First-principles data

r2SCAN+rVV10 gives TlCuHf2Se5 (space group Cmcm) a magnetic moment per formula unit of 0.00 μB.
r2SCAN+rVV10 gives Ge1 Sn1 Te2 (space group P2<sub>1</sub>/m) a magnetic moment of 0.00 μB per formula unit.
r²SCAN gives BaAg2Sc2S5 (space group P4/mmm) a net moment of 0.00 μB/formula unit.
r²SCAN predicts that Pt3 Zn1 Zr2 (space group P4/mmm) has a total spin moment per formula unit of 0.00 μB.
HSE06 predicts that Na1 P1 S2 (space group R-3m) has a total magnetic moment of 0.00 μB per formula unit.
r²SCAN gives anti-Th3P4-type La<sub>4</sub>Bi<sub>3</sub> a total magnetic moment per formula unit of 2.69 μB.
r2SCAN+U predicts that Co4 Mg1 O8 (space group C2) has a magnetic moment of 0.00 μB per formula unit.
r²SCAN gives HfWRu (space group I4/mmm) a net moment per formula unit of 0.00 μB.
r2SCAN+rVV10 predicts that N2 Se1 Th2 (space group P-3m1) has a total spin moment per formula unit of 0.00 μB.
r²SCAN predicts that Ge1 Ni3 Y4 (space group Pmm2) has a total magnetic moment of 0.00 μB/formula unit.
r2SCAN+rVV10 predicts that F6 H6 Mn1 O2 (space group P321) has a net moment of 0.00 μB/formula unit.
r2SCAN+rVV10 predicts that ScBr3 (space group R-3c) has a total magnetic moment of 0.00 μB per formula unit.
LDA gives Fe1 Mn1 (space group Pm-3m) (remark: other calculations of this phase find no net moment) a total spin moment of 2.92 μB/formula unit.
r2SCAN+rVV10 gives Co(C<sub>10</sub>H<sub>8</sub>N<sub>2</sub>)(C<sub>2</sub>O<sub>4</sub>) (space group C2) a magnetic moment per formula unit of 0.00 μB.
r²SCAN gives Cs2 F6 Ga1 In1 (space group R-3m) a magnetic moment of 0.00 μB/formula unit.
HSE06 predicts that Co4 Ni1 Rh1 (space group P-6m2) (remark: another spin order may be lower) has a magnetic moment of 9.66 μB per formula unit.
GGA-PBEsol gives C1 Mn1 Nb3 (space group Cmcm) a magnetic moment per formula unit of 0.00 μB.
r²SCAN gives O1 Os1 P1 Tb1 (space group P4/nmm) (remark: 4f moments left out) a net moment of 0.00 μB/formula unit.
GGA-PBEsol predicts that Mn2Co4GaPb (space group R-3m) (remark: another spin order may be lower) has a net magnetic moment of 9.18 μB per formula unit.
r2SCAN+rVV10 predicts that Ca1 La1 Mg1 (space group P4/nmm) (remark: the magnetic order is undecided) has a magnetic moment of 0.00 μB per formula unit.
r²SCAN gives Nb1 O5 V1 (space group Pnma) a net magnetic moment of 0.00 μB/formula unit.
r2SCAN+U gives Ni3 O4 Zn1 (space group P6<sub>3</sub>/mmc) a net magnetic moment of 0.00 μB/formula unit.
r2SCAN0 predicts that Ca7 Mg24 O32 Zn1 (space group Fmmm) has a magnetic moment per formula unit of 0.00 μB.
OFR2 gives Cr13Sn3 (space group Pm-3m) (remark: doubtful; another spin order may be lower) a magnetic moment per formula unit of 6.00 μB.